Crystal	Space group	Method	Result
rock-salt CdS	Fm-3m	DFT (PBE)	conventional cell volume (8 atoms) 167.0 Å³
barium strontium tantalum oxide BaSr₄Ta₄O₁₅	P3m1	DFT (PBEsol)	unit-cell volume 322.9 Å³; number of atoms in the cell 24; volume per atom 13.45 Å³
La2TaN3O	Immm	MACE-MPA-0 (machine-learned potential)	unit cell volume 209.4 Å³; number of formula units Z 2
orthorhombic SiS2	Ibam	PBE+D3(BJ)	conventional cell volume 284.5 Å³; number of atoms in the cell 12